PBE gives PbCa3 (No. 221) a volumetric mass density of 4.15 g/cm^3, a cohesive energy of 2.55 eV per atom and a total density of states (TDOS) at E_F of 0.28 per eV per atom.
r2SCAN predicts that Mg9Se8I2 (No. 164) has a volumetric mass density of 4.24 g/cm^3, an energy relative to competing phases of 35 meV/atom and a cohesive energy of 3.41 eV per atom.
r2SCAN gives Be2IrNi (No. 225) a volumetric mass density of 11.42 g/cm^3, an energy relative to competing phases of -55 meV/atom, a cohesive energy of 5.44 eV per atom and a total density of states (TDOS) at E_F of 0.24 per eV per atom.
r2SCAN gives Bi2Pb5Tl2Te10 (No. 166) a volumetric mass density of 7.87 g/cm^3, a cohesive energy of 2.76 eV per atom and a total density of states (TDOS) at E_F of 0.471 per eV per atom.
PBEsol predicts that Al2HgTe4 (No. 82) has a volumetric mass density of 5.728 g/cm^3, a mean NN distance of 2.663 Å, a unit-cell parameter a of 6.129 Å, a unit-cell parameter c of 11.80 Å and a mean Al-site bond distance (CN = 4) of 2.639 Å. In the lab, Al2HgTe4 (I-4) shows a density of 5.81 g/cm³ (defect chalcopyrite (uncertain)) and a = 6.004, c = 12.11 Å (defect chalcopyrite, 298 K, structure assignment marked uncertain).
r2SCAN gives Mo5N6 (No. 193) a volumetric mass density of 8.17 g/cm^3, a cohesive energy of 5.77 eV per atom and a total density of states (TDOS) at E_F of 0.08 per eV per atom.
r²SCAN+rVV10 gives Au4Ba5Te3 (No. 164) a volumetric mass density of 7.30 g/cm^3, an energy relative to competing phases of 19 meV/atom, a cohesive energy of 4.25 eV per atom and a total density of states (TDOS) at E_F of 0.11 per eV per atom.
r²SCAN+rVV10 predicts that AuCuK2Cl6 (No. 14) has a volumetric mass density of 3.66 g/cm^3, an energy relative to competing phases of 8 meV/atom and a cohesive energy of 3.09 eV per atom.
r2SCAN gives Gd12Co4Cu3 (Immm) a volumetric mass density of 8.20 g/cm^3, an energy relative to competing phases of 55 meV/atom, a cohesive energy of 4.19 eV per atom and a total density of states (TDOS) at E_F of 0.63 per eV per atom.
r2SCAN gives Cu4Cs3O8 (No. 2) a volumetric mass density of 4.61 g/cm^3, an energy relative to competing phases of 46 meV/atom, a cohesive energy of 3.66 eV per atom and a total density of states (TDOS) at E_F of 0.53 per eV per atom.
r2SCAN gives copper(I) sulfide (No. 2) a volumetric mass density of 5.42 g/cm^3, an energy relative to competing phases of 41 meV/atom and a cohesive energy of 3.76 eV per atom. Experimentally, Cu2S (chalcocite, orthorhombic) has a density of 5.6 g/cm³. Experimentally, Cu2S (phase not stated) has a cohesive energy of 3.55 eV per atom (heats of formation).
PBE gives Li2BaSiTe4 (I-42m) a volumetric mass density of 4.46 g/cm^3, an energy relative to competing phases of -23 meV/atom and a cohesive energy of 3.32 eV per atom.
PBE gives La2InSn2 (P4/mbm) a volumetric mass density of 6.80 g/cm^3, an energy relative to competing phases of 16 meV/atom, a cohesive energy of 4.11 eV per atom and a total density of states (TDOS) at E_F of 0.61 per eV per atom.
PBE0 gives Zr4Sm2Sr3F28 (No. 14) a volumetric mass density of 3.21 g/cm^3 and an energy relative to competing phases of 21 meV/atom.
r²SCAN+rVV10 predicts that La3LiI4 (No. 156) has a volumetric mass density of 6.20 g/cm^3 and a cohesive energy of 3.78 eV per atom.
r²SCAN+U gives MnTcO3 (R3) a volumetric mass density of 5.90 g/cm^3.